Computed values

We ran r2SCAN+rVV10 on La5Sb4Te [Immm] and found that its interband imaginary permittivity ε″ at 3 eV is 10 and its interband imaginary permittivity ε″ at 5 eV is 9.6. When Zn6CuCa [P4/mmm] is calculated with r2SCAN, the interband imaginary permittivity ε″ at 0.5 eV is 114, the interband imaginary permittivity ε″ at 0.75 eV is 67, the interband imaginary permittivity ε″ at 1 eV is 40, the interband imaginary permittivity ε″ at 1.25 eV is 36, the interband imaginary permittivity ε″ at 1.5 eV is 21 and the interband imaginary permittivity ε″ at 2 eV is 8.5. When In3RhMg3 [C2/m] is calculated with r2SCAN, the interband imaginary permittivity ε″ at 3 eV is 13 and the interband imaginary permittivity ε″ at 5 eV is 3.7. When MnFeIrGa [F-43m] is calculated with r2SCAN, the interband imaginary permittivity ε″ at 3 eV is 20 and the interband imaginary permittivity ε″ at 5 eV is 8.6.